First-principles data

MgAl2H8 [P2, monoclinic] was studied in vdW-DF-cx, where its ΔHf equals 0.00 eV atom⁻¹. When MgAl2H8 (P-3m1) is measured, the formation enthalpy is -96.6 kJ/mol (single crystal). K2HgO2 [I4/mmm, tetragonal] was studied in LDA, where its ΔHf equals -1.26 eV atom⁻¹.